Computed values

Formula & Space group & Theory & Result \\
\hline
CuAu-type In$_{0.5}$Ga$_{0.5}$P & - & r2SCAN shifted to the HSE06 gap & calculated optical absorption onset relative to E$_g$ 0.10 eV; threshold energy for direct absorption of 10 per micrometer 2.89 eV; direct absorption coefficient at 589 nm 2.7 per μm; ideal solar cell efficiency η (thickness L = 0.5 μm, direct absorption) 24.3 % \\
KSnIO6 & P312 & r²SCAN & m$_h$ (∥ ab) 13 m_e; hole effective mass along [001] 29 m_e \\